{"formula": "cubic CoS₂ (cobalt disulfide)", "sg": "Pa-3", "xc": "PBEsol", "cell volume (12 atoms) [Å³]": 157.2}
{"formula": "orthorhombic La-Ag-In-Ga compound LaAgInGa₂", "sg": "Imm2", "xc": "BLYP", "cell volume (10 atoms) [Å³]": 246.9, "volume per atom [Å³]": 24.69}
{"formula": "monoclinic I₂Br", "sg": "C2", "xc": "HSE06+D3(BJ)", "cell volume (12 atoms) [Å³]": 458.8}
{"formula": "orthorhombic tungsten chromium oxide (WCrO₆)", "sg": "Amm2", "xc": "r2SCAN+rVV10", "cell volume [Å³]": 214.7, "number of formula units Z": 2, "volume per atom [Å³]": 13.42}
{"formula": "rhombohedral cesium mercury nickel fluoride (Cs₄HgNi₃F₁₂)", "sg": "R-3m", "xc": "PBEsol", "cell volume (hexagonal axes, 60 atoms) [Å³]": 1005}
{"formula": "orthorhombic Rb₂Ag₂Ti₂PN₃", "sg": "Fmm2", "xc": "PW91", "cell volume (40 atoms) [Å³]": 866.5, "volume per atom [Å³]": 21.66}
{"formula": "monoclinic Hf-Li-Au-Hg compound HfLi₂Au₂Hg", "sg": "Cm", "xc": "AM05", "cell volume (Z = 2) [Å³]": 204.0}
{"formula": "rhombohedral platinum telluride (Pt₂Te₃)", "sg": "R-3m", "xc": "r2SCAN+rVV10", "cell volume (hexagonal axes) [Å³]": 720.0, "number of atoms in the cell": 30, "volume per atom [Å³]": 24.00}
{"formula": "rhombohedral YCd₂PO₆", "sg": "R-3", "xc": "r2SCAN+rVV10", "cell volume (hexagonal axes) [Å³]": 333.2, "number of atoms in the cell": 30, "volume per atom [Å³]": 11.11}
{"formula": "defect chalcopyrite cobalt thiogallate", "xc": "HSE06", "cell volume (Z = 2) [Å³]": 296.4}
{"formula": "orthorhombic Y-Ga compound YGa", "sg": "Cmcm", "xc": "SCAN", "cell volume [Å³]": 189.7, "number of formula units Z": 4, "volume per atom [Å³]": 23.71}
{"formula": "BaZrP2O8", "sg": "P-3m1", "xc": "HSE06", "cell volume (Z = 1) [Å³]": 183.1}
{"formula": "trigonal SnGe₆Si", "sg": "P3m1", "xc": "LDA", "cell volume [Å³]": 185.7, "number of formula units Z": 1, "volume per atom [Å³]": 23.21}
{"formula": "rhombohedral cesium sodium plutonium fluoride (CsNa₂PuF₆)", "sg": "R3", "xc": "r²SCAN", "cell volume (hexagonal axes, 30 atoms) [Å³]": 520.8, "volume per atom [Å³]": 17.36}
{"formula": "monoclinic aluminum indium gallium arsenide (AlInGaAs₃)", "sg": "Cc", "xc": "GFN1-xTB (tight binding)", "cell volume [Å³]": 564.2, "number of formula units Z": 4, "volume per atom [Å³]": 23.51}
{"formula": "In2MnFeO6", "sg": "P-6m2", "xc": "PET-OMat-S (machine-learned potential)", "cell volume (10 atoms) [Å³]": 122.4, "volume per atom [Å³]": 12.24}
{"formula": "tetragonal lithium beryllium germanide (LiBe₂Ge₂)", "sg": "P4/nmm", "xc": "LDA", "cell volume (Z = 2) [Å³]": 137.8}
{"formula": "orthorhombic hafnium zirconium carbide (Hf₂ZrC₃)", "sg": "Immm", "xc": "PET-MAD-S 1.6 (machine-learned potential)", "cell volume [Å³]": 152.6, "number of atoms in the cell": 12}
{"formula": "InGaAl2N4", "sg": "Pm", "xc": "PBE", "cell volume (8 atoms) [Å³]": 97.20, "volume per atom [Å³]": 12.15}
{"formula": "MnIr4Ge6", "sg": "I-42m", "xc": "HSE06", "remark": "not the ground state", "cell volume [Å³]": 377.2, "number of atoms in the cell": 22}
{"formula": "NaTlS", "sg": "P4/nmm", "xc": "vdW-DF2", "cell volume (6 atoms) [Å³]": 166.3, "volume per atom [Å³]": 27.71}
{"formula": "SnSi7C8", "sg": "P3m1", "xc": "SevenNet-l3i5 (machine-learned potential)", "cell volume (16 atoms) [Å³]": 179.0}
{"formula": "tetragonal NaAgSc₂Te₂Se₂", "sg": "P4/mmm", "xc": "LDA", "cell volume (8 atoms) [Å³]": 180.3, "volume per atom [Å³]": 22.53}
{"formula": "monoclinic scandium indium aluminum nitride (Sc₂InAl₂N₅)", "sg": "C2/c", "xc": "PET-OMat-S (machine-learned potential)", "cell volume [Å³]": 427.0, "number of formula units Z": 4}
{"formula": "triclinic ordered Cs₀.₅Rb₀.₅HSe", "sg": "P1", "xc": "AM05", "cell volume (6 atoms) [Å³]": 195.6, "volume per atom [Å³]": 32.60}
{"formula": "trigonal calcium magnesium arsenide (CaMg₅As₄)", "sg": "P-3m1", "xc": "HSE06", "cell volume [Å³]": 222.7, "number of atoms in the cell": 10}
{"formula": "tetragonal V-Fe-Pt compound VFe₂Pt₉", "sg": "P4/mmm", "xc": "r²SCAN", "cell volume (12 atoms) [Å³]": 176.7}
{"formula": "rhombohedral Ca-Y-Ir-Rh compound CaYIrRh₃", "sg": "R3m", "xc": "r²SCAN", "cell volume (hexagonal axes, 18 atoms) [Å³]": 316.8, "volume per atom [Å³]": 17.60}
{"formula": "Sc2NiSi", "sg": "Pmn21", "xc": "PBE", "cell volume [Å³]": 141.4, "number of formula units Z": 2}
{"formula": "cubic Pd-Ag-Zn-In compound PdAgZnIn", "sg": "F-43m", "xc": "HSE12", "cell volume [Å³]": 268.2, "number of formula units Z": 4}
{"formula": "LiTi3Te6", "sg": "P-3m1", "xc": "r2SCAN+rVV10", "cell volume (10 atoms) [Å³]": 258.2}
{"formula": "K3AuTe", "sg": "Cmcm", "xc": "r²SCAN", "cell volume [Å³]": 797.8, "number of formula units Z": 4}